Calculated properties

crystal  symmetry  case  functional  remark  result
Sc6Mn2Sb  Immm  -  DFT (r2SCAN)  -  mean Bader basin volume (Sc) 15.8 Å³; mean Bader basin volume (Mn) 29.6 Å³; mean Bader basin volume (Sb) 41.7 Å³
Y3Co2  Pnnm  -  DFT (r2SCAN)  -  mean Bader basin volume (Y) 20.8 Å³; mean Bader basin volume (Co) 26.8 Å³
AlIr3Pd3Pt  C2/c  constrained to the Ni3PtPd3Al lattice  hybrid DFT (HSE06)  -  calculated band gap 0.00 eV
amorphous SiO2–K2O (86.4 mol% SiO2, 13.6 mol% K2O)  -  -  r2SCAN+rVV10  a learned potential made the glass  density 2.222 g/cm³; Young's modulus 40.703 GPa; mean coordination of the cations 4.568; mean bond length 2.039 Å; formation energy -2.871 eV/atom
O9Sb2Sr4  P21/c  -  DFT (r2SCAN)  -  electron mass (along b) 0.47 m_e; electron mass (at 7° from a) 0.82 m_e; electron mass (at 7° from the normal to the ab plane) 1.1 m_e
BFe6Si2  P-62m  -  DFT (r2SCAN)  -  mean on site force constant (Fe) 185 N/m; mean on site force constant (Si) 202 N/m; mean on site force constant (B) 161 N/m
BaLaO5Ti2  P4/mmm  -  MACE-MPA-0 (machine-learned potential)  -  lowest optical phonon at the zone centre (negative if imaginary) 87.75 cm⁻¹
Al3Gd2Ni3Y  Amm2  -  DFT (r2SCAN)  -  states at the Fermi level 0.63 per eV per atom
amorphous Ta0.76Co0.13W0.11  -  -  DFT (r2SCAN)  a learned potential made the glass  density 15.910 g/cm³; mean coordination 12.667; mean bond length 2.926 Å; formation energy 0.136 eV/atom
AsMgPSn  I212121  -  DFT (r2SCAN)  -  hole mass (harmonic mean over directions) 0.269 m_e
AsC2PTi4  P-6m2  neutral Ti-site vacancy (site 2 of 2), 32-atom host supercell  DFT (r2SCAN)  -  density of states within about 0.4 eV of the Fermi level 0.473 states/eV per atom
Ge2SiSe6  C2/c  -  r2SCAN and r2SCAN+rVV10  -  highest polar longitudinal frequency 481 cm-1
Cl5Cs3Ni  P-1  -  r2SCAN+U+rVV10  -  mean Bader charge (Cs) 0.87 e; mean Bader charge (Ni) 1.14 e; mean Bader charge (Cl) -0.75 e
NiAl(110) contact to 1L WSSe (Se side down)  -  -  r2SCAN+rVV10  -  unrelaxed work of separation 0.356 J/m²; spacing 3.51 Å; work function of the contact 4.88 eV; change of vacuum level on adding the sheet 0.532 eV
Pd3GaO6  Cmmm  -  DFT (r2SCAN)  -  mean Bader basin volume (Pd) 13.1 Å³; mean Bader basin volume (Ga) 8.2 Å³; mean Bader basin volume (O) 10.5 Å³
BaGe3Pd  I4mm  -  DFT (r2SCAN)  -  percent change of axes for 1 percent of volume (a) 0.31; percent change of axes for 1 percent of volume (c) 0.37